Computed values

## B20 RuGe (space group P2<sub>1</sub>3, no. 198), +1.5% equibiaxial strain in (111)
r2SCAN results
E(ε) − E(0): 7.665 meV per atom
avg. in-plane stress (+ = tension): 5.555 GPa

## In<sub>3</sub>Ru<sub>2</sub>La<sub>2</sub> (space group P-1, no. 2)
r2SCAN results
Drude plasma frequency: 2.44 eV
Fermi velocity v<sub>F</sub> (rms): 4.01 ×10⁵ m/s
ρ·λ: 35.8 ×10⁻¹⁶ Ω m²
smallest principal plasma frequency: 1.87 eV
max. plasma freq.: 3.07 eV
ρλ product along the best axis: 24.1 ×10⁻¹⁶ Ω m²

## Ag<sub>6</sub>GeO<sub>8</sub>S (space group I4<sub>1</sub>/amd, no. 141)
r2SCAN results
Ag-projected ⟨ω<sub>ph</sub>⟩: 99 1/cm
Ge-projected ⟨ω<sub>ph</sub>⟩: 278 1/cm
S-projected ⟨ω<sub>ph</sub>⟩: 648 1/cm
O-projected ⟨ω<sub>ph</sub>⟩: 458 1/cm

## MnNaP<sub>2</sub>O<sub>7</sub> (space group P2<sub>1</sub>, no. 4)
r2SCAN+U results
E<sub>hull</sub>: 0.0 meV per atom
ρ: 3.16 g/cm3

## Co3Al2Ge2 (space group Immm)
LDA results
calculated bandgap energy: 0.0 eV

## Ga<sub>2</sub>InMg<sub>9</sub> (space group P4/mmm, no. 123)
r2SCAN results
atomic volume: 21 Å³/atom

## β-mercury(II) sulfide (space group F-43m, no. 216), Cl substitutional on S (ClS), under the most favorable growth conditions for the defect
r2SCAN+rVV10 with HSE06 band edges results
formation energy at the VBM for charge state +1: -0.44 eV
formation energy at the VBM for charge state 0: -0.05 eV

## SnSe(100) (Pnma)/rhombohedral Al<sub>2</sub>O<sub>3</sub>(0001)
r2SCAN+rVV10 with HSE06 band edges results
valence band offset ΔE<sub>v</sub> (positive if lower in Al<sub>2</sub>O<sub>3</sub>): 3.56 eV
conduction band offset ΔE<sub>c</sub> (positive if lower in Al<sub>2</sub>O<sub>3</sub>): -3.65 eV

## Cu2AlTlSe4 (space group I-4)
HSE06 results
remark: doubtful: it includes the strain energy of another functional's geometry
formation energy from the elements: -0.6 eV atom⁻¹

## Al<sub>40</sub>O<sub>60</sub> glass (at.%), interstitial Mg (Mg<sub>i</sub>)
HSE06 results
remark: this method failed its lab check; a learned potential made the glass
σ[ε(+2/+1)] over sites, level referenced to the VBM: 0.46 eV
σ[ε(+1/0)] over sites, level referenced to the VBM: 0.53 eV
σ[ε(+2/0)] over sites, level referenced to the VBM: 0.40 eV

## GaNiTa (space group F-43m, no. 216), for T = 600 K
r2SCAN results
percentage ratio of third-order to harmonic forces under classical thermal sampling: 17
% of heat-carrying phonon scattering from 4ph processes: 7
Wigner coherence term as a percentage of total κ<sub>L</sub>: 1

## Hf5AuSb3 (space group P63/mcm)
r2SCAN results
density of states at the Fermi level: 0.37 per eV per atom

## alpha-KAlN<sub>4</sub>H<sub>8</sub>
r2SCAN results
splitting of the top two valence bands: 0.07 eV

## PtBa<sub>2</sub>Se (space group R-3m, no. 166), for T = 300 K
r2SCAN+rVV10 results
Λ<sub>median</sub> of heat-carrying phonons: 22 nm
median group speed of heat-conducting phonon modes: 1.4 km/s
median heat-carrier lifetime: 15 ps

## GeSiCSn (space group P3m1, no. 156)
r2SCAN results
formation energy from the elements: 0.4 eV atom⁻¹

## C<sub>10</sub>H<sub>8</sub>CdCl<sub>2</sub>N<sub>2</sub> (space group C2/c, no. 15)
r2SCAN+rVV10 shifted to the HSE06 gap results
refractive index (589 nm, 22° from c): 1.64
index of refraction for b-polarized light (589 nm): 1.95
refractive index at 589 nm for light polarized at 41° to a: 2.16